Calculated properties

Within rev-vdW-DF2, Al₃CuSb₂Te₂ (space group P4̄m2, no. 115) is found to have a cell volume of 234.1 Å³, a number of formula units Z of 1 and a volume per atom of 29.26 Å³.
Within CHGNet 0.3.0 (machine-learned potential), Mn₆O (space group P3̄1m, no. 162) (remark: doubtful: it relaxed to a cell whose proportions differ from the given one's by over 8%) is found to have a cell volume of 71.97 Å³ and a number of formula units Z of 1.
Within DFT (r2SCAN), Pd₆FeCr (space group P4/mmm, no. 123) is found to have a cell volume of 116.8 Å³, a number of formula units Z of 1 and a volume per atom of 14.60 Å³.
Within DFT (PBEsol), PtTi (space group Pnma, no. 62) is found to have a cell volume of 122.0 Å³ and a number of formula units Z of 4.
Within r2SCAN+rVV10, Tl2Al4Te9 (space group P-1) is found to have a cell volume (Z = 1) of 479.4 Å³.
Lu2ScAu2 (space group P4/mbm) was studied in DFT (r2SCAN), where its cell volume (10 atoms) equals 227.9 Å³.
Within DFT (PBE), Ba2RuSnO6 (space group P4/mmm) is found to have a cell volume of 139.0 Å³, a number of formula units Z of 1 and a volume per atom of 13.90 Å³.
Within PET-OMAD-S (machine-learned potential), InZn₄Y (space group Cmmm, no. 65) is found to have a cell volume (Z = 2) of 213.9 Å³.
TiSi3O8 (space group Immm) was studied in DFT (PBE), where its cell volume (24 atoms) equals 209.2 Å³.
Rh₄Yb₃La₄Te₅ (space group R3̄m, no. 166) was studied in DFT (PBE), where its cell volume (hexagonal axes, 48 atoms) equals 1385 Å³.
Within DFT (r2SCAN), BiSn₂Rh₃ (space group P6/mmm, no. 191) is found to have a cell volume of 238.2 Å³ and a number of formula units Z of 2.
Within DFT (PBE), ScRbTe₂ (space group R3̄m, no. 166) is found to have a cell volume (hexagonal axes) of 415.8 Å³ and a number of atoms in the cell of 12.
In₂Sb (space group P6₃/mmc, no. 194) was studied in rev-vdW-DF2, where its cell volume equals 170.0 Å³ and its number of formula units Z equals 2.
Within DFT (LDA), Ga₃InP₃Sb (space group R3m, no. 160) is found to have a cell volume (hexagonal axes) of 551.0 Å³ and a number of formula units Z of 3.
Cu₇Cr (space group Fm3̄m, no. 225) was studied in HISS, where its cell volume (32 atoms) equals 403.5 Å³.
Zn2SnS4 (space group I-42m) was studied in DFT (r2SCAN), where its cell volume (14 atoms) equals 315.6 Å³ and its volume per atom equals 22.54 Å³.
Within RPBE, Co₆MoW (space group P6̄m2, no. 187) is found to have a cell volume (8 atoms) of 94.60 Å³ and a volume per atom of 11.82 Å³.
Ba₃K₂Br₈ (space group Cmmm, no. 65) was studied in r2SCAN+rVV10, where its cell volume equals 970.8 Å³ and its number of formula units Z equals 2.
VNi3 (space group R-3m) was studied in DFT (PBEsol), where its cell volume (hexagonal axes, Z = 9) equals 388.4 Å³.
Within DFT (r2SCAN), GaIn₃P₂Sb₂ (space group Amm2, no. 38) is found to have a cell volume of 459.8 Å³ and a number of formula units Z of 2.
Within revPBE+D3, orthorhombic tantalum(V) nitride is found to have a cell volume of 407.7 Å³ and a number of formula units Z of 4.
silver tantalate (AgTaO₃) (space group R3̄c, no. 167) was studied in PBEsol+U, where its cell volume (hexagonal axes, Z = 6) equals 358.1 Å³ and its volume per atom equals 11.94 Å³.
Within hybrid DFT (HSE06), In₃Ga₉N₂ (space group P3̄m1, no. 164) is found to have a cell volume of 260.6 Å³ and a number of formula units Z of 1.
BaIn2Ge2 (space group Pnma) was studied in DFT (r2SCAN), where its cell volume equals 568.8 Å³ and its number of formula units Z equals 4.
Within SCAN+rVV10, AgRhMg₄ (space group P4/mmm, no. 123) is found to have a cell volume of 104.8 Å³, a number of atoms in the cell of 6 and a volume per atom of 17.47 Å³.
Within DFT (PBEsol), Nb₂V₂HfN₅ (space group I4mm, no. 107) is found to have a cell volume of 200.8 Å³ and a number of formula units Z of 2.
berthierite (FeSb₂S₄) was studied in PBE+U, where its cell volume equals 647.4 Å³ and its number of atoms in the cell equals 28.
Within hybrid DFT (HSE06), BiAlBa₂O₆ (space group Fm3̄m, no. 225) is found to have a cell volume (40 atoms) of 531.5 Å³.
CeB₂C₂ (space group P4/mbm, no. 127) was studied in r2SCAN+rVV10, where its cell volume equals 109.0 Å³ and its number of formula units Z equals 2.
Within r2SCAN+rVV10, ThLiBr₄ (space group P2/m, no. 10) is found to have a cell volume (6 atoms) of 179.0 Å³.
TaCs₃O₈ (space group I4̄2m, no. 121) was studied in DFT (r2SCAN), where its cell volume equals 459.3 Å³ and its number of formula units Z equals 2.
Within DFT (r2SCAN), Ag₃Mg₄ (space group I4/mmm, no. 139) is found to have a cell volume of 260.5 Å³ and a number of formula units Z of 2.